Calculated properties

With r²SCAN, we obtain for Sr2GeF8 in C2/m, monoclinic a mean atomic volume of 14.8 A^3/atom.

Calculations on dimorphite (As4S3) in Pnma with HSE06 yield a calculated min. direct gap of 2.71 eV and a calculated electronic band gap E_g with SOC included of 2.71 eV.

Calculations on CaTi2S4 in C2/m with r²SCAN yield a magnetic transition temperature (MFA) of 713 K, a Θ_CW of 713 K and a spin-wave bandwidth of 742 meV.

Calculations on YGa3 in Pm-3m, cubic with HISS yield a calculated bandgap of 0.00 eV.

With r²SCAN, we obtain for GdPdP in P6_3/mmc, hexagonal a bulk modulus of 120 GPa.

Calculations on CaLaGaO4 in Pnma, orthorhombic (at a temperature of 600 K) with r²SCAN yield a frequency at 50% cumulative lattice thermal conductivity for 100 nm grains of 67 1/cm and a frequency at 90% cumulative lattice thermal conductivity for 100 nm grains of 204 1/cm.

Calculations on Ca2VF8 in C2/m, monoclinic with r²SCAN+U yield an electron density-of-states effective mass of 11 m_0, a N_c at 300 K of 9.2e+20 per cm³, an E(next same-spin CB) − E(lowest CB) of 0.00 eV, an energy of the opposite-spin conduction band minimum above the CBM of 0.74 eV, a density-of-states mass m_d* for holes of 26 m_0 and an effective DOS N_v (T = 300 K) of 3.3e+21 per cm³.

Calculations on NaBa3Ru2O9 in P6_3/mmc, hexagonal with r²SCAN yield an ε_1 at 633 nm of 5.2 and a dielectric loss factor ε″ at 633 nm wavelength of 1.1.

With HSE06, we obtain for the (10-11) face of Y2O2(CN2) in P6_3/mmc, hexagonal (terminated by O over N, from the bulk band edges) a surface ionization energy of 7.19 eV.

Calculations on Fe2CoIr3 in Cmmm, orthorhombic with HSE06 yield a calculated bandgap of 0.00 eV.

Calculations on amorphous Al2O3-TiO2 (47.3 mol% TiO2, balance Al2O3) with r²SCAN+rVV10 (remark: a learned potential made the glass) yield a constant-volume specific heat (harmonic approximation, 500 K) of 0.934 J g⁻¹ K⁻¹ and a constant-volume specific heat (harmonic approximation, 600 K) of 0.980 J g⁻¹ K⁻¹.

Calculations on infinite-layer SrCuO2 in P4/mmm, tetragonal with vdW-DF-cx yield a wavenumber of the lowest-lying optical phonon at the Brillouin zone centre (negative if imaginary) of 144.4 1/cm.